DFT results

We ran HSE06+D3(BJ) on InGaSe2I2 in Cm and found that its volume of the unit cell (12 atoms) is 374.7 Å³. We ran PET-OMAD-S (machine-learned potential) on InTlF3 in No. 139 and found that its volume of the unit cell is 370.9 Å³ and its number of formula units Z is 4. When Li3InAl2Se6 in I-4 is calculated with DFT (r2SCAN), the volume of the unit cell is 1162 Å³ and the number of formula units Z is 4. When NaOH·2H2O in No. 99 is calculated with r²SCAN+rVV10, the volume of the unit cell (Z = 1) is 73.71 Å³. We ran DFT (r2SCAN) on RhCu5Zn6 in Cmmm and found that its volume of the unit cell (Z = 2) is 303.6 Å³. When NiCoLa2O6 in No. 148 is calculated with DFT (r2SCAN), the volume of the unit cell (hexagonal axes, Z = 3) is 340.3 Å³ and the volume per atom is 11.34 Å³. We ran DFT (r2SCAN) on Mg3Ca2SrO6 in No. 12 and found that its volume of the unit cell (24 atoms) is 294.6 Å³. We ran DFT-PBE on Sn3HfO8 in No. 121 and found that its volume of the unit cell is 286.9 Å³ and its number of formula units Z is 2. We ran EAM (force field) on L12 NiAu3 in No. 221 and found that its volume of the unit cell (4 atoms) is 62.37 Å³. When IrSmSi3 in No. 107 is calculated with DFT (r2SCAN), the volume of the unit cell (10 atoms) is 174.1 Å³. When WC-type niobium(III) nitride is calculated with DFT-PBE, the volume of the unit cell (Z = 1) is 21.86 Å³. When Ni2AuPb in Fm-3m is calculated with DFT (LDA), the volume of the unit cell is 232.4 Å³ and the number of formula units Z is 4. We ran r²SCAN+rVV10 on Ba2PdZn in R3m and found that its volume of the unit cell (hexagonal axes) is 444.7 Å³ and its number of formula units Z is 3. When NbInO3 in No. 148 is calculated with r²SCAN+rVV10, the volume of the unit cell (hexagonal axes, 30 atoms) is 504.3 Å³ and the volume per atom is 16.81 Å³. When RuIr5Ta2C4 in No. 139 is calculated with MACE-MPA-0 (machine-learned potential), the volume of the unit cell is 286.3 Å³ and the number of atoms in the cell is 24. When V24Al7GaO72 in No. 2 is calculated with DFT (r2SCAN), the volume of the unit cell (104 atoms) is 1517 Å³.